First-principles data

crystal  symmetry  case  functional  result
Zn₃PBrI₂  Pm, No. 6  substitutional Se on the P site, 1/4 substitution  DFT-PBEsol  substitution energy 0.61 eV
RbKZn₂F₆  Fm3̄m, No. 225  -  PET-MAD-S 1.6 (machine-learned potential)  mean lattice thermal conductivity at 300 K 2.792 W/(m K); mean lattice thermal conductivity at 300 K with a single isotope of each element 2.800 W/(m K)